Computed values

- orthorhombic Be23Si5N22 in No. 25: DFT-r2SCAN cell volume 364.0 Å³, number of formula units Z 1, volume per atom 7.280 Å³
- tetragonal WNbAl6 in No. 123: revTPSS conventional cell volume 122.1 Å³, number of formula units Z 1, volume per atom 15.26 Å³
- tetragonal CsO4I in No. 141: DFT-HSE06 unit cell volume 553.9 Å³, number of atoms in the cell 24
- SiSn in P63mc: DFT-PBE unit-cell volume 112.7 Å³, number of formula units Z 2
- tetragonal Pt3RhCu2Al6 in No. 107: DFT-r2SCAN cell volume (Z = 2) 330.3 Å³
- orthorhombic GeTeSe in No. 60: r2SCAN+rVV10 unit cell volume 737.3 Å³, number of formula units Z 8, volume per atom 30.72 Å³
- tetragonal SrPd2Au4 in No. 139: DFT-r2SCAN conventional cell volume (14 atoms) 268.4 Å³
- HfZrO4 in R-3m: rSCAN volume of the conventional unit cell (hexagonal axes) 387.9 Å³, number of atoms in the cell 36
- tetragonal Ti2WNbC4 in No. 99: DFT-PBEsol cell volume V (Z = 1) 82.09 Å³, volume per atom 10.26 Å³
- monoclinic TiMnO3F2 in No. 11: PBE+U cell volume 182.7 Å³, number of atoms in the cell 14, volume per atom 13.05 Å³
- orthorhombic K2CuNbS4 in No. 70: vdW-DF-cx cell volume 1634 Å³, number of atoms in the cell 64, volume per atom 25.53 Å³
- rhombohedral Ge7WF32 in No. 160: optB86b-vdW cell volume (hexagonal axes, Z = 3) 1903 Å³, volume per atom 15.86 Å³
- cubic LaCd2 in No. 227: DFT-PBEsol unit-cell volume (24 atoms) 598.0 Å³
- monoclinic MoV3O8 in No. 12: DFT-PBEsol unit cell volume (24 atoms) 239.4 Å³
- rhombohedral Fe6CoPd12 in No. 148: DFT-r2SCAN unit cell volume (hexagonal axes, 57 atoms) 802.6 Å³, volume per atom 14.08 Å³
- trigonal TiSn2S3Se3 in No. 156: SevenNet-l3i5+D3(BJ) (machine-learned potential) cell volume V 203.3 Å³, number of atoms in the cell 9